Formula & Symmetry & Theory & Remark & Result \\
\hline
K$_8$Pr$_6$Se$_3$S$_{12}$ & #3 & r²SCAN+rVV10 & 4f moments left out & net magnetisation 0.00 μB per formula unit \\
NbWTiVO8 & Cm & r²SCAN & another spin order may be lower & total magnetic moment per formula unit 1.58 μB \\
CaCoSb$_2$ & #129 & LDA & another spin order may be lower & magnetic moment per formula unit 0.54 μB \\
V$_2$TiReS$_8$ & #25 & LAK & another spin order may be lower & magnetic moment per formula unit 1.14 μB \\
Mg$_4$ZnO$_5$ & #87 & HSE06 & - & net magnetic moment 0.00 μB/formula unit \\
SrMn$_2$B$_2$O$_7$ & #155 & r²SCAN & another spin order may be lower & total magnetic moment per formula unit 8.00 μB \\
CdI2-type titanium ditelluride & - & vdW-DF-cx & - & magnetic moment per formula unit 0.00 μB \\
Ba2CuF6 & Cmce & r²SCAN+rVV10 & - & magnetic moment per formula unit 1.00 μB \\
Na$_2$VO$_3$ & #62 & r²SCAN+rVV10 & the magnetic order is undecided & total magnetic moment 1.00 μB/formula unit \\
TiWSn$_6$ & #12 & LDA & - & magnetic moment per formula unit 0.00 μB \\
VAg$_3$ & #221 & LDA (VWN) & another spin order may be lower & magnetic moment per formula unit 3.41 μB \\
TbPd2Sn & Fm-3m & PBEsol & other calculations of this phase find no net moment & magnetic moment 5.97 μB/formula unit \\